Calculated properties

Calculations on vanadium at the copper position in enargite-type Cu₃PS₄ (at (0, 0.15, 0) on Wyckoff site 2a, growth optimized to form this defect) with r2SCAN with HSE06 band edges yield a formation energy (charge +2, Fermi level at VBM) of 0.97 eV, a formation energy (charge +1, Fermi level at VBM) of 1.37 eV, a formation energy (charge 0, Fermi level at VBM) of 2.82 eV, a formation energy (charge -1, Fermi level at VBM) of 4.33 eV, a formation energy (charge -2, Fermi level at VBM) of 6.51 eV and a formation energy (charge -3, Fermi level at VBM) of 8.87 eV.